crystal & space group & system & theory & result \\
\hline
rhombohedral O₃PtZn & #148 & 600 K & r²SCAN & cubic forces at classical thermal displacements percent of harmonic 19; four phonon percent of heat carrying phonons scattering 21; tunnelling percent of conductivity 7 \\
tetragonal In₄Mg₃Zr & #139 & - & r²SCAN & absorption of a small sphere in water (400 to 700 nm) 10 μm²/μm³; absorption of a small sphere in water (700 to 1350 nm) 3.8 μm²/μm³ \\
CaPt4Sb2 & P42/mnm & - & r²SCAN & formation energy -0.6 eV/atom \\
Rb2NaMnF6 & I4/mmm & at 300 K & r2SCAN+U & frequency below which heat is carried (50%) 55 cm-1; frequency below which heat is carried (90%) 234 cm-1 \\